| Formula | Symmetry | Theory | Remark | Result |
|---|---|---|---|---|
| CrRuFeAl | No. 216 | PBEsol | - | unit cell volume (Z = 4) 192.7 Å³; volume per atom 12.04 Å³ |
| B20 PtAl | P213 | HSE06 | - | unit cell volume (Z = 4) 115.6 Å³; volume per atom 14.46 Å³ |
| InAl5NAs5 | No. 156 | r²SCAN+D3(BJ) | - | volume of the conventional unit cell (Z = 1) 255.5 Å³; volume per atom 21.29 Å³ |
| MgTa4VO12 | No. 1 | r²SCAN+U | - | volume of the unit cell (Z = 1) 217.1 Å³ |
| CaMg2VO4 | Cmmm | r2SCAN | not the ground state | conventional cell volume (16 atoms) 170.6 Å³ |
| Mn3FeAl4 | No. 123 | r2SCAN | - | volume of the conventional unit cell 109.0 Å³; number of formula units Z 1; volume per atom 13.62 Å³ |
| calcium tellurate | No. 60 | r²SCAN+rVV10 | - | cell volume V (24 atoms) 327.1 Å³ |
| cubic SrTiO3 | Pm-3m | PBEsol | - | unit-cell volume 59.27 Å³; number of formula units Z 1 |
| AgBiF5 | No. 15 | r2SCAN | - | unit cell volume (Z = 4) 493.9 Å³ |
| WSO6 | No. 123 | PBEsol | - | unit-cell volume (Z = 1) 96.55 Å³ |
| AuCu4 | No. 139 | r²SCAN+SOC | - | unit cell volume 126.7 Å³; number of formula units Z 2; volume per atom 12.67 Å³ |
| HgPbTe2 | P63mc | LDA | - | unit-cell volume 307.8 Å³; number of atoms in the cell 8 |
| MgCd4S5 | I-4m2 | LDA | - | conventional cell volume 470.6 Å³; number of formula units Z 2; volume per atom 23.53 Å³ |
| pyrite-type silicon diphosphide | - | r2SCAN | - | unit cell volume 187.8 Å³; number of atoms in the cell 12 |
| BaSrNiF6 | P-31c | r²SCAN+U | - | cell volume V (Z = 2) 319.3 Å³; volume per atom 17.74 Å³ |
| HgCdSeTe | No. 160 | PBEsol | - | volume of the unit cell (hexagonal axes, 12 atoms) 298.0 Å³ |
| alpha-ZrSi | Pnma | r2SCAN | - | volume of the conventional unit cell (Z = 4) 141.3 Å³ |
| Ni2Ge3O8 | C2/m | r2SCAN | - | unit-cell volume 264.2 Å³; number of atoms in the cell 26 |
| Ca6OsGa2 | No. 71 | r2SCAN | - | volume of the conventional unit cell 1039 Å³; number of formula units Z 4 |
| BaMgTe2 | No. 62 | r2SCAN | - | cell volume 592.8 Å³; number of formula units Z 4 |
| potassium aluminum carbonate hydroxide | No. 63 | r²SCAN+rVV10 | - | cell volume V (40 atoms) 412.8 Å³; volume per atom 10.32 Å³ |
| MnGaGe | No. 129 | PBE | - | volume of the unit cell 91.30 Å³; number of formula units Z 2 |
| Mg3HgTe4 | No. 121 | r²SCAN+rVV10 | - | volume of the conventional unit cell 538.9 Å³; number of atoms in the cell 16 |
| Sc4AgZn3 | No. 123 | r2SCAN | - | unit cell volume (Z = 1) 150.6 Å³; volume per atom 18.83 Å³ |